Task: estimate the r2SCAN result for EuAl2Ge2 (P-3m1).
Answer: bare intraband plasma frequency ħω_p 2.26 eV, lowest principal unscreened plasma frequency 1.38 eV, lowest bulk plasmon energy 14.42 eV, opaque-surface solar absorptance α$_{sol}$ 59 %, visible transmittance T$_{vis}$ at a film thickness of 10 nm 32 % and hyperbolic window width 0.00 eV